First-principles data

1. NaCu3MnTeO6 (C2), start: HSE06: DFT (HSE06) HSE06 generalized Kohn–Sham gap underlying the G₀W₀ calculation 1.91 eV
2. tetragonal FeRuO<sub>4</sub> (No. 109), start: HSE06: DFT (HSE06) HSE06 generalized Kohn–Sham gap underlying the G₀W₀ calculation 1.52 eV